| Formula | Symmetry | Functional | Result |
|---|---|---|---|
| tantalum nitride (TaN) | I4_1md, No. 109 | DFT-r2SCAN | unit cell volume (8 atoms) 86.16 Å³ |
| strontium manganese titanium oxide (Sr2MnTiO5) | Ima2, No. 46 | r²SCAN+U | unit cell volume (36 atoms) 493.9 Å³; volume per atom 13.72 Å³ |
| Cd2HgSe2Te | P3m1, No. 156 | SCAN | unit cell volume (Z = 1) 183.4 Å³; volume per atom 30.57 Å³ |
| palladium nickel silicide (PdNi3Si2) | P-3m1, No. 164 | DFT-PBEsol | unit cell volume (Z = 1) 69.10 Å³ |
| rubidium neptunium zirconium sulfide (Rb4Np3ZrS8) | R-3m, No. 166 | r²SCAN+rVV10 | unit cell volume (hexagonal axes, Z = 3) 1305 Å³; volume per atom 27.19 Å³ |
| RuSi4P4 | P1, No. 1 | r²SCAN+rVV10 | unit cell volume (Z = 1) 150.4 Å³ |
| Co-Au-In compound CoAuIn2 | Cmmm, No. 65 | PET-OMat-S (machine-learned potential) | unit cell volume (Z = 6) 490.5 Å³; volume per atom 20.44 Å³ |
| Y-Ag-Sn compound Y3Ag4Sn4 | Immm, No. 71 | DFT-r2SCAN | unit cell volume 510.6 Å³; number of formula units Z 2; volume per atom 23.21 Å³ |
| Ni-Ag-In-Bi compound Ni2Ag2In5Bi | P3m1, No. 156 | DFT-PBEsol | unit cell volume 206.2 Å³; number of atoms in the cell 10 |
| Sn4SSeTe2 | C2/m, No. 12 | vdW-DF2 | unit cell volume 543.5 Å³; number of formula units Z 2 |
| Cd3F2Br2Cl2 | Fmmm, No. 69 | CHGNet 0.3.0 (machine-learned potential) | unit cell volume (36 atoms) 1086 Å³; volume per atom 30.17 Å³ |
| lanthanum gold aluminum oxide (LaAu2AlO4) | C2/m, No. 12 | DFT-PBEsol | unit cell volume (Z = 2) 235.5 Å³ |
| MgAgCl3 | R-3 | DFT (LDA) | unit cell volume (hexagonal axes, 30 atoms) 614.3 Å³ |
| HgIn4P4Se | R3m, No. 160 | DFT-HSE06 | unit cell volume (hexagonal axes, Z = 3) 790.0 Å³; volume per atom 26.33 Å³ |
| barium lanthanum tantalum oxide (Ba2LaTaO6) | C2/m, No. 12 | DFT-r2SCAN | unit cell volume 323.7 Å³; number of atoms in the cell 20 |
| Mo-Rh-Co compound Mo2RhCo | Pmmm, No. 47 | PET-MAD-S 1.6 (machine-learned potential) | unit cell volume 54.74 Å³; number of formula units Z 1; volume per atom 13.68 Å³ |